DFT results

Task: estimate the r2SCAN result for BaSrCa2Cu [P4/mmm].
Answer: real permittivity ε′ at 633 nm -5.2 and Im(ε) at 633 nm 7.3

Task: estimate the HSE06 result for Pb3STeSe [C2/m].
Answer: volume per atom 30.1 A^3/atom

Q: What does r2SCAN+rVV10 give for Bi2Cd3Br2 [P-1]?
A: The Cd 4d electron count per atom (filled states) is 10, the band center ε_4d − E_VBM of occupied Cd states is -8.96 eV, the Bi 6s electron count per atom (filled states) is 1.9, the band center ε_6s − E_VBM of occupied Bi states is -10.63 eV, the Bi 6p electron count per atom (filled states) is 3.8 and the band center ε_6p − E_VBM of occupied Bi states is -2.05 eV.

Q: What does r2SCAN give for TiLu2O5 [Pnma]?
A: The ε(0) is 28.6.

Q: What does HSE06 give for palmierite-type strontium orthovanadate(01-15) (O-terminated, with 2 O beneath, from the bulk band edges)?
A: The surface electron affinity χ is 2.23 eV.

Q: What does HSE06 give for AgYBaTe2Se [Cmcm]?
A: The calculated bandgap is 1.52 eV.

Task: estimate the PBEsol result for SnPdHf6 [P3] (on the lattice of Ti6PdSn).
Answer: near-Fermi-level density of states (DOS, window half-width ≈ 0.4 eV) 0.677 states/eV per atom

Q: What does BEEF-vdW give for NiRh2Sc [P4/mmm]?
A: The minimum optical phonon frequency ω_min at the Γ point (imaginary modes negative) is 144.2 1/cm.

Q: What does r2SCAN give for Cu10PtCo [C2/m] (at 1.5 GPa) (remark: without LO-TO splitting)?
A: The highest-frequency Γ mode without LO–TO splitting is 264 1/cm.

Q: What does r2SCAN give for Fe2Ag2Sr3O5Se2 [I4/mmm]?
A: The critical temperature for antiferromagnetic order is 567 K, the mean-field estimate of the ordering temperature is 1330 K, the Curie–Weiss temperature is -1570 K, the energy span of the magnon dispersion is 140 meV and the maximum spin wave speed c_max is 48 km s⁻¹.

Task: estimate the r2SCAN result for V2Pt9Ag [P4/mmm].
Answer: magnitude of the V spin magnetic moment with spin-orbit coupling 1.26 μ_B

Q: What does r2SCAN give for CeEuF6 [Amm2]?
A: The shortest Ce–F distance is 2.32 Å and the shortest Eu–F distance is 2.38 Å.